DFT results

hexagonal Au2Ta4N3 (P63/mmc)
functional: r2SCAN, for its lowest face
surface energy: 1.37 J/m²
work function: 4.84 eV